[r2SCAN+rVV10] C2/m Al2O3(100) on P-4m2 AlInP2(001) [zincblende (100)]: work of separation = 0.509 J/m^2, shortest distance across the interface = 2.38 Å, potential step due to the interface dipole = -0.608 eV
[HSE06 + spin-orbit coupling] SrIn2 [P63/mmc]: intrinsic carrier concentration ni at room temperature = 2e+20 per cm³, intrinsic carrier concentration ni at T = 600 K = 2.2e+20 per cm³, intrinsic carrier concentration ni at T = 900 K = 2.6e+20 per cm³
[r2SCAN] Ga4V2O11 [#14]: mean atomic volume = 12.8 Å^3/atom
[r2SCAN+rVV10] amorphous GeSbSe (atomic ratio Ge:Sb:Se = 10:24:66) (remark: a learned potential made the glass): mass density = 4.830 g/cm3, Young's modulus E = 18.276 GPa, CN_avg = 2.543, mean bond length = 2.540 Å, E_form = -0.171 eV per atom
[HSE06] Sr2SnO4 [P42/ncm], (001) surface, ending in 2 O over 2 Sr, from the bulk band edges: surface EA = 0.76 eV
[r2SCAN] Mn3Au4 [#139]: magnitude of ms(Mn) with SOC = 4.10 μ_B
[B3LYP] Ag2ZnSiSSe3 [#8], +2.4% (001) biaxial strain: calculated minimum direct band gap = 2.128 eV
[r2SCAN] AuZn5 [P-62m], -1.5% biaxial strain in the (0001) plane, other dimensions held: calculated bandgap = 0.00 eV